Calculated properties

Within r2SCAN+rVV10 with HSE06 band edges, H in an interstitial position (H_i) in Rb2SrThS4 (space group P2/m) (at the chemical potential limit most favorable to the defect) is found to have a formation energy with Fermi level at valence band top (charge +1) of -0.42 eV and a formation energy with Fermi level at valence band top (charge -1) of 3.78 eV. Within HSE06 hybrid DFT, Sr2LuReO6 (space group P21/c) is found to have a calculated least direct gap of 1.43 eV. Within r2SCAN and r2SCAN+rVV10, MgCd3Te4 (space group Amm2) (remark: signs depend on the cell's orientation) is found to have an ions' part of the Pockels coefficient (r51) of -0.71 pm/V, an ions' part of the Pockels coefficient (r13) of -0.69 pm/V, an ions' part of the Pockels coefficient (r42) of 0.69 pm/V, an ions' part of the Pockels coefficient (r23) of 0.58 pm/V and an ions' part of the Pockels coefficient (r33) of -0.11 pm/V. Within r2SCAN+rVV10, AuGe2S2 (space group C2/m) is found to have a plasma frequency of 2.33 eV, a rms Fermi velocity of 3.80 ×10⁵ m/s, a resistivity times mean free path of 42.9 ×10⁻¹⁶ Ω m², a lowest plasma frequency of 0.83 eV, a highest plasma frequency of 3.33 eV and a resistivity times mean free path along best axis of 23.1 ×10⁻¹⁶ Ω m². Within HSE06 hybrid DFT, Rb3GeF7 (space group P4/mbm) is found to have a calculated band gap of 7.00 eV. Within r2SCAN+U, GaGeMoO6 (space group P4_2nm) is found to have a mean Bader charge (Ga) of 2.05 e, a mean Bader charge (Ge) of 2.57 e, a mean Bader charge (Mo) of 2.72 e and a mean Bader charge (O) of -1.22 e. CrMoO4 (space group C2/c) was studied in r2SCAN+U, where its site moments (Cr) equals 3.02 μB and its site moments (Mo) equals 0.12 μB. BiInTa2O8 (space group P-1) was studied in r2SCAN meta-GGA, where its static permittivity equals 38.7. ordered ZrSi1.25Ge0.75 (space group Cm) was studied in revTPSS, where its density of states within about 0.4 eV of the Fermi level equals 0.305 states/eV per atom. An Al-site vacancy (VAl) in rhombohedral aluminum trifluoride was studied in r2SCAN with HSE06 band edges, where its transition level above valence band (-2/-3) equals 6.52 eV and its transition level below conduction band (-2/-3) equals 3.99 eV. Cs4AuICl2 (space group I4/mmm) was studied in r2SCAN+rVV10, where its mean electron mass equals 1.10 electron masses. Within HSE06 hybrid DFT, Co2NiCuAl2In2 (space group Pm) (superlattice, 2/2 stacking) is found to have a net moment of 0.33 μB per atom. Within r2SCAN meta-GGA, cesium magnesium ferrocyanide (Cs2MgFe(CN)6) (space group Fm-3m) is found to have a distance to the next valence band of 0.00 eV. LaCu2Al3 (space group Cmcm) was studied in r2SCAN meta-GGA, where its reflectance (450 nm) equals 57 %, its reflectance (550 nm) equals 56 %, its reflectance (633 nm) equals 59 % and its reflectance (650 nm) equals 59 %. Within r2SCAN meta-GGA, palladium monogermanide (PdGe) (space group P2_13) (at p = 15 GPa) is found to have a lowest optical phonon at the zone centre (negative if imaginary) of 69.82 cm⁻¹. C30H34N8O8 (space group P-1) was studied in r2SCAN+rVV10 shifted to the HSE06 gap, where its refractive index at 589 nm (at 35° from b) equals 1.53, its refractive index at 589 nm (at 8° from a) equals 1.85 and its refractive index at 589 nm (at 45° from c) equals 2.20. Within r2SCAN meta-GGA, CaFe2BiO6 (space group R3) (FM spin arrangement) is found to have an energy of formation of -1.86 eV per atom. an a-Si0.6Al0.4O1.8/Ge stack was studied in dielectric-dependent PBE0 (remark: a learned potential made the glass; this method failed its lab check), where its calculated insulator gap equals 8.708 eV. CeMnNi4 (space group F-43m) was studied in r2SCAN meta-GGA, where its reflectance (450 nm) equals 59 %, its reflectance (550 nm) equals 60 %, its reflectance (633 nm) equals 63 % and its reflectance (650 nm) equals 64 %. Within DFT (PBEsol), CaPtSiN (space group P4/nmm) is found to have an energy of formation of -1.10 eV per atom. Within r2SCAN meta-GGA, ordered Al0.5Ga0.5 (space group Amm2) (superlattice, 1/1 stacking) is found to have a volume of 17.5 Å³ per atom. Within r2SCAN meta-GGA, DyMoO4F (space group P2_1/c) is found to have a nearest neighbours (Mo–O) of 1.73 Å and a nearest neighbours (Dy–F) of 2.22 Å. Within r2SCAN+rVV10, BiNi2Te3 (space group R-3m) is found to have a permittivity at 633 nm (ε1) of -5.5 and a permittivity at 633 nm (ε2) of 17. Within r2SCAN meta-GGA, Mg4In2N (space group I4_1/amd) is found to have a bulk modulus of 66 GPa.